{"formula": "rhombohedral Ba2AuN", "sg": "R3m", "xc": "DFT-PBEsol", "lowest zone-center optical phonon frequency (negative if imaginary) [cm^-1]": 54.46}
{"formula": "tetragonal ordered Mg0.5Zn0.5La2", "sg": "P4/mmm", "case": "point defect Sn_Mg, substituted fraction x = 1/4", "xc": "r2SCAN+D3(BJ)+SOC", "substitution energy E_sub [eV]": -1.4}
{"formula": "triclinic C12H16FeN2O8", "sg": "P-1", "xc": "DFT-HSE06", "calculated minimum direct band gap [eV]": 2.19}
{"formula": "Sr3Pd7Zn2", "sg": "R-3m", "xc": "DFT-r2SCAN", "d_NN(Pd–Zn) [Å]": 2.56, "smallest palladium–palladium separation d_min [Å]": 2.78, "d_NN(Sr–Pd) [Å]": 3.22, "d_NN(Sr–Zn) [Å]": 3.24}